DFT results

Zr3Ga2/β-Ga2O3(001) stack by r²SCAN → energy per unit interface area -1.57 J m⁻²
Ti4GaSi7 (I-4m2) by r²SCAN → V/N 14.4 A^3/atom